First-principles data

compound, symmetry, system, theory, unpaired electrons (charge -2), unpaired electrons (charge -3)
YOF, #14, V_Y, r²SCAN with HSE06 band edges, 1, 0.00